DFT results

[r2SCAN] CdHCl (space group P2_1/c): first-neighbor distance r(H–H) = 0.74 Å, nearest-neighbour bond length d(Cd–Cl) = 2.65 Å
[r2SCAN] HfGe2 (space group Cmcm): first-neighbor distance r(Ge–Ge) = 2.58 Å, nearest-neighbour bond length d(Hf–Ge) = 2.76 Å
[r2SCAN] Fr3LiF4 (space group C2/m): nearest-neighbour bond length d(Li–F) = 1.88 Å, nearest-neighbour bond length d(Fr–F) = 2.96 Å
[r2SCAN] ThPdP2 (space group I-4m2): first-neighbor distance r(P–P) = 2.23 Å, nearest-neighbour bond length d(Pd–P) = 2.40 Å, nearest-neighbour bond length d(Th–P) = 3.08 Å
[r2SCAN] Sc6Rh2Au (space group Immm): nearest-neighbour bond length d(Sc–Rh) = 2.56 Å, nearest-neighbour bond length d(Sc–Au) = 2.88 Å
[r2SCAN] NiPt3 (space group Pmm2): nearest-neighbour bond length d(Ni–Pt) = 2.67 Å, first-neighbor distance r(Pt–Pt) = 2.69 Å
[r²SCAN+U+rVV10] C4H8CuN2O6 (space group P21/c): nearest-neighbour bond length d(N–H) = 1.02 Å, nearest-neighbour bond length d(H–C) = 1.10 Å, nearest-neighbour bond length d(C–O) = 1.24 Å, nearest-neighbour bond length d(Cu–O) = 1.96 Å
[r2SCAN] Sr3Zn2Al (space group Pnma): nearest-neighbour bond length d(Zn–Al) = 2.62 Å, nearest-neighbour bond length d(Sr–Zn) = 3.31 Å, nearest-neighbour bond length d(Sr–Al) = 3.32 Å
[r²SCAN+U+rVV10] Cs2CoI5 (space group I4mm): nearest-neighbour bond length d(Co–I) = 2.68 Å, nearest-neighbour bond length d(Cs–I) = 3.93 Å
[r²SCAN+U] Na2NiNpO6 (space group I4/mmm): nearest-neighbour bond length d(Ni–O) = 1.87 Å, nearest-neighbour bond length d(Np–O) = 1.93 Å, nearest-neighbour bond length d(Na–O) = 2.75 Å
[r²SCAN+rVV10] C16H12BrMnN2O3S (space group P-1): nearest-neighbour bond length d(Mn–Br) = 2.56 Å
[r2SCAN] Y3InC (space group Pm-3m): nearest-neighbour bond length d(Y–C) = 2.46 Å, nearest-neighbour bond length d(Y–In) = 3.48 Å
[r2SCAN] AgVWO6 (space group P-31c): nearest-neighbour bond length d(V–O) = 1.88 Å, nearest-neighbour bond length d(W–O) = 1.92 Å, nearest-neighbour bond length d(Ag–O) = 2.38 Å
[r²SCAN+rVV10] Sr2In3PaSe6 (space group C2/m): nearest-neighbour bond length d(Pa–Se) = 2.77 Å, nearest-neighbour bond length d(Sr–Se) = 3.08 Å, nearest-neighbour bond length d(In–Se) = 3.14 Å
[r²SCAN+rVV10] Ba3PoSe2 (space group P-3m1): nearest-neighbour bond length d(Ba–Se) = 3.33 Å, nearest-neighbour bond length d(Ba–Po) = 3.52 Å
[r²SCAN+rVV10] C15H11ClLiN3O4 (space group P-1): nearest-neighbour bond length d(C–H) = 1.08 Å, nearest-neighbour bond length d(C–N) = 1.33 Å, nearest-neighbour bond length d(O–Cl) = 1.44 Å, nearest-neighbour bond length d(Li–O) = 2.01 Å
[r2SCAN] RbSb(SO4)2 (space group R32): nearest-neighbour bond length d(S–O) = 1.45 Å, nearest-neighbour bond length d(Sb–O) = 2.30 Å, nearest-neighbour bond length d(Rb–O) = 3.01 Å
[r2SCAN] Y4Zn3Ga (space group R-3m): nearest-neighbour bond length d(Y–Zn) = 3.03 Å, nearest-neighbour bond length d(Y–Ga) = 3.09 Å
[r2SCAN] CaPt2Sn2 (space group P2_1/m): nearest-neighbour bond length d(Pt–Sn) = 2.62 Å, nearest-neighbour bond length d(Ca–Pt) = 3.01 Å
[r2SCAN] Na4Pb (space group I4/m): first-neighbor distance r(Na–Na) = 3.23 Å, nearest-neighbour bond length d(Na–Pb) = 3.31 Å
[r2SCAN] BiAuOSe (space group P2_1): nearest-neighbour bond length d(Bi–O) = 2.23 Å, nearest-neighbour bond length d(Au–Se) = 2.40 Å
[r2SCAN] TiCo2Ni6 (space group C2/m): nearest-neighbour bond length d(Co–Ni) = 2.43 Å, first-neighbor distance r(Ni–Ni) = 2.46 Å, nearest-neighbour bond length d(Ti–Ni) = 2.51 Å
[r2SCAN] Mn3GaC (space group Pm-3m): nearest-neighbour bond length d(Mn–C) = 1.99 Å, nearest-neighbour bond length d(Mn–Ga) = 2.81 Å
[r2SCAN] V4W4Cr (space group I4/mmm): first-neighbor distance r(V–V) = 2.61 Å, nearest-neighbour bond length d(W–Cr) = 2.62 Å